Simulation summary

According to r2SCAN+rVV10 with HSE06 band edges, a vertical Cu2WS4/MoSTe heterostructure of monolayers (remark: this method failed a lab check: barrier for holes) has a ΔE_v (MoSTe relative to Cu2WS4) of 1.555 eV. According to r2SCAN+rVV10 with HSE06 band edges, a vertical SnSe2/Bi2Te2S heterostructure of monolayers (remark: this method failed a lab check: barrier for holes) has a ΔE_v (Bi2Te2S relative to SnSe2) of 0.781 eV. At the r2SCAN+rVV10 with HSE06 band edges level, a vertical LaOBr/PtSTe heterostructure of monolayers (remark: this method failed a lab check: barrier for holes) shows a ΔE_v (PtSTe relative to LaOBr) of 2.99 eV. According to r2SCAN+rVV10 with HSE06 band edges, a vertical PtSeS/HgI2 heterostructure of monolayers (remark: this method failed a lab check: barrier for holes) has a ΔE_v (HgI2 relative to PtSeS) of 0.223 eV. According to r2SCAN+rVV10 with HSE06 band edges, a vertical WTeSe/Mo0.5W0.5Se2 heterostructure of monolayers (remark: this method failed a lab check: barrier for holes) has a ΔE_v (Mo0.5W0.5Se2 relative to WTeSe) of -0.045 eV. At the r2SCAN+rVV10 with HSE06 band edges level, ZrSeS on PtSeS (remark: this method failed a lab check: barrier for holes) shows a ΔE_v (PtSeS relative to ZrSeS) of -0.467 eV. According to r2SCAN+rVV10 with HSE06 band edges, a vertical In2Se3-tet/HfSe3 heterostructure of monolayers (remark: this method failed a lab check: barrier for holes) has a ΔE_v (HfSe3 relative to In2Se3-tet) of -0.183 eV. According to r2SCAN+rVV10 with HSE06 band edges, a vertical MoTeS/PtS2 heterostructure of monolayers (remark: this method failed a lab check: barrier for holes) has a ΔE_v (PtS2 relative to MoTeS) of -0.684 eV. At the r2SCAN+rVV10 with HSE06 band edges level, a vertical ZrS3/WSe2 heterostructure of monolayers (remark: this method failed a lab check: barrier for holes) shows a ΔE_v (WSe2 relative to ZrS3) of 1.355 eV. According to r2SCAN+rVV10 with HSE06 band edges, In2Se3-tet on Mo0.25W0.75Te2 (remark: this method failed a lab check: barrier for holes) has a ΔE_v (Mo0.25W0.75Te2 relative to In2Se3-tet) of 0.634 eV. According to r2SCAN+rVV10 with HSE06 band edges, a vertical PtS2/SiH heterostructure of monolayers (remark: this method failed a lab check: barrier for holes) has a ΔE_v (SiH relative to PtS2) of 1.36 eV. According to r2SCAN+rVV10 with HSE06 band edges, a vertical In2Se3-oct/WS2 heterostructure of monolayers (remark: this method failed a lab check: barrier for holes) has a ΔE_v (WS2 relative to In2Se3-oct) of 0.915 eV. According to r2SCAN+rVV10 with HSE06 band edges, a vertical WSTe/GaS heterostructure of monolayers (remark: this method failed a lab check: barrier for holes) has a ΔE_v (GaS relative to WSTe) of -2.20 eV. At the r2SCAN+rVV10 with HSE06 band edges level, a vertical PtSeTe/BiClTe heterostructure of monolayers (remark: this method failed a lab check: barrier for holes) shows a ΔE_v (BiClTe relative to PtSeTe) of -1.10 eV. According to r2SCAN+rVV10 with HSE06 band edges, PtTe2 on MgAl2S4 (remark: this method failed a lab check: barrier for holes) has a ΔE_v (MgAl2S4 relative to PtTe2) of -1.48 eV. According to r2SCAN+rVV10 with HSE06 band edges, a vertical GaSe/Sb2Te2Se heterostructure of monolayers (remark: this method failed a lab check: barrier for holes) has a ΔE_v (Sb2Te2Se relative to GaSe) of 1.162 eV. At the r2SCAN+rVV10 with HSE06 band edges level, a vertical ZrS2/WSe2 heterostructure of monolayers (remark: this method failed a lab check: barrier for holes) shows a ΔE_v (WSe2 relative to ZrS2) of 1.683 eV. According to r2SCAN+rVV10 with HSE06 band edges, a vertical GeSe/TiNBr heterostructure of monolayers (remark: unreliable, as it has next to no gap; this method failed a lab check: barrier for holes) has a ΔE_v (TiNBr relative to GeSe) of -1.288 eV. According to r2SCAN+rVV10 with HSE06 band edges, HfNI on HfS2 (remark: this method failed a lab check: barrier for holes) has a ΔE_v (HfS2 relative to HfNI) of -1.645 eV. At the r2SCAN+rVV10 with HSE06 band edges level, a vertical Mo0.5W0.5Se2/WTe2 heterostructure of monolayers (remark: this method failed a lab check: barrier for holes) shows a ΔE_v (WTe2 relative to Mo0.5W0.5Se2) of 0.699 eV.